With HSE06, we obtain for Hg2UO4 (C2/m) a calculated band gap of 2.03 eV.

With HSE06, we obtain for AlSeBr$_{7}$ (R3m) a calculated band gap of 2.32 eV.